{"compound": "Ni₃Nd₄O₈", "space_group": "I4/mmm, #139", "system": "(001) face, terminated by a half-occupied layer of NiO₂ over Nd, from the bulk band edges", "method": "r2SCAN+U", "remark": "4f levels left out", "surface electron affinity [eV]": 4.15}
{"compound": "Bi₄In₁₅Mg", "space_group": "P4/mmm, #123", "method": "r2SCAN+rVV10", "interband ε_2 at 3 eV": 9.5, "interband ε_2 at 5 eV": 2.1}
{"compound": "SnGaAgS₄", "space_group": "I4̄, #82", "system": "temperature: 300 K", "method": "r2SCAN+rVV10", "κ_L ∥ a (within one 100 nm grain) [W/m-K]": 1.5, "b-axis κ_ph within one 100 nm crystallite [W/m-K]": 1.5, "lattice thermal conductivity along the c axis within a single 100 nm grain [W/m-K]": 1.7}
{"compound": "NiSi₆₄", "space_group": "P4̄3m, #215", "method": "DFT-r2SCAN", "ΔE_f [eV/atom]": 0.01}
{"compound": "Sr2Sn", "space_group": "Pnma", "method": "DFT-r2SCAN", "κ_lat along the a axis at 300 K from the phonon Boltzmann equation in r2SCAN [W/m-K]": 1.02, "r2SCAN lattice thermal conductivity κ_L in the b direction at 300 K from the phonon Boltzmann equation [W/m-K]": 1.08, "lattice contribution to the c-axis thermal conductivity at 300 K from Boltzmann transport theory at the r2SCAN level [W/m-K]": 1.06, "κ-weighted median phonon MFP (r2SCAN, BTE, 300 K) [nm]": 11.5, "isotope-pure κ_ph at T = 300 K, averaged over directions (BTE, r2SCAN) [W/m-K]": 1.06, "proportion of heat-carrying phonon scattering due to four-phonon interactions in an r2SCAN BTE calculation at 300 K [%]": 9.0}
{"compound": "kagome-staircase nickel orthovanadate", "method": "r2SCAN+U, with HSE06's ε∞", "highest optical phonon frequency for q → 0 including the nonanalytic term [cm-1]": 934}
{"compound": "AlNb₅P₂", "space_group": "I4/mcm, #140", "method": "DFT-r2SCAN", "resistivity temperature coefficient α at 300 K [% per K]": 0.38, "77 K resistivity [μΩ-cm]": 4.0, "300 K resistivity of a 8 nm line along the most conductive of the three axes [μΩ-cm]": 45, "current-weighted average electron MFP ⟨ℓ⟩ at 300 K [nm]": 4.8, "Drude scattering time τ at 300 K [fs]": 9.0, "electronic heat conductivity λ_e at 300 K by the Wiedemann–Franz–Lorenz law [W/m-K]": 22}
{"compound": "Bi₂Te₂S", "space_group": "R3m, #160", "method": "r2SCAN+rVV10", "B_0 [GPa]": 34}
{"compound": "Ce4MnBr5", "space_group": "C2/m", "method": "r2SCAN+rVV10", "total magnetic moment per atom [Bohr magnetons per atom]": 0.00}
{"compound": "α-alumina", "system": "(F_O + Cl_O) complex", "method": "DFT-HSE06", "remark": "the host may rearrange around Cl_O(-1)", "binding energy E_b (energy released on pairing) for Fermi level at the conduction band minimum [eV]": 1.65}
{"compound": "ScNiAgF₆", "space_group": "P3̄1c, #163", "method": "r2SCAN+U", "mean Ni spin moment together with the spin it induces in its surroundings [μB]": 2}
{"compound": "Sc2IrGa8", "space_group": "P4/mmm", "method": "DFT-r2SCAN", "mean atomic volume [Å³/atom]": 17.0}
{"compound": "Ca2ZnBiSb", "space_group": "Pmmn", "system": "121Sb Mössbauer spectrum", "method": "r2SCAN+rVV10", "Sb isomer shift relative to InSb [mm/s]": 1.33, "signed quadrupole coupling constant (QCC) of Sb [mm/s]": -7.97, "antimony electric field gradient (V_zz) [×10²¹ V/m²]": 18.2, "η_Q(Sb)": 0.37}
{"compound": "Bi₂TeS₂", "space_group": "R3m, #160", "method": "r2SCAN+rVV10", "G [GPa]": 21, "E-modulus [GPa]": 52}
{"compound": "B₁₃C₂", "space_group": "R3̄m, #166", "method": "DFT-r2SCAN", "electronic DOS at the Fermi energy [per eV per atom]": 0.22}
{"compound": "Cs₃SbS₄·H₂O", "space_group": "P2₁/c, #14", "method": "r2SCAN+rVV10", "C44 [GPa]": 11.6, "C55 [GPa]": 7.1, "C66 [GPa]": 7.6, "C15 [GPa]": -0.8, "C25 [GPa]": -1.0, "C35 [GPa]": -0.6}